DFT results

lithium beryllium tin telluride Li2BeSnTe4 (#121)
functional: r2SCAN+rVV10
conventional cell volume (16 atoms): 461.3 Å³
volume per atom: 28.83 Å³

Rb2MgI4 (I4/mmm)
functional: r2SCAN+rVV10
unit cell volume (Z = 2): 595.6 Å³
volume per atom: 42.54 Å³

barium lanthanum selenide BaLa4Se5 (#12)
functional: r2SCAN+rVV10
volume of the unit cell: 586.6 Å³
number of atoms in the cell: 20

V2Al intermetallic (#139)
functional: r2SCAN meta-GGA
volume of the conventional unit cell (6 atoms): 84.10 Å³

RbK3In4Pb2Sn2 (#107)
functional: MACE-MPA-0 (machine-learned potential)
cell volume V (24 atoms): 875.8 Å³

Mg2Co3Ga intermetallic (#166)
functional: r2SCAN meta-GGA
unit cell volume (hexagonal axes): 250.6 Å³
number of formula units Z: 3

RbCrS2O8 (#147)
functional: CHGNet 0.3.0 (machine-learned potential)
cell volume (12 atoms): 177.5 Å³

rubidium iridium selenide RbIrSe2 (#164)
functional: r2SCAN meta-GGA
volume of the conventional unit cell: 97.95 Å³
number of atoms in the cell: 4
volume per atom: 24.49 Å³

SnBr4 (P21/c)
functional: r2SCAN+D3(BJ)
volume of the conventional unit cell: 727.0 Å³
number of atoms in the cell: 20

TiSiO4 (#4)
functional: SevenNet-0 (machine-learned potential)
unit cell volume: 250.8 Å³
number of formula units Z: 2
volume per atom: 20.90 Å³

BaLa5Ir3 intermetallic (#11)
functional: r2SCAN meta-GGA
unit-cell volume: 604.1 Å³
number of formula units Z: 2

Ni2Sc2Te5 (C2/m)
functional: r2SCAN+rVV10
unit-cell volume: 466.6 Å³
number of formula units Z: 2

Cu2PtNi intermetallic (#47)
functional: GGA-PBEsol
unit cell volume: 48.53 Å³
number of atoms in the cell: 4

ScZrRuIr (F-43m)
functional: optB88-vdW
unit-cell volume (16 atoms): 273.5 Å³
volume per atom: 17.10 Å³

TiSSe (#156)
functional: DFT-LDA
unit-cell volume (3 atoms): 57.07 Å³

manganese hafnium oxide Mn2HfO7 (#205)
functional: r2SCAN meta-GGA
unit cell volume (Z = 4): 676.0 Å³

thallium tantalum oxide TlTaO4 (#109)
functional: r2SCAN+rVV10
conventional cell volume (Z = 4): 308.9 Å³
volume per atom: 12.87 Å³

calcium iron nitride Ca3FeN3 (#63)
functional: r2SCAN meta-GGA
cell volume: 425.8 Å³
number of formula units Z: 4

Ta2CN (P3m1)
functional: MS1
cell volume (4 atoms): 53.65 Å³

Ag6InSn intermetallic (#123)
functional: DFT-LDA
unit cell volume (8 atoms): 140.0 Å³

Ge2PtS2Te (#156)
functional: r2SCAN meta-GGA
cell volume: 119.4 Å³
number of atoms in the cell: 6

MgReSbBi (I4/mmm)
functional: GGA-PBEsol
volume of the unit cell (16 atoms): 355.0 Å³

hexagonal CdTe
functional: Stillinger-Weber (force field)
unit cell volume (Z = 2): 135.9 Å³

La2NiTiO6 (R-3)
functional: r2SCAN+U
volume of the unit cell (hexagonal axes, 30 atoms): 363.3 Å³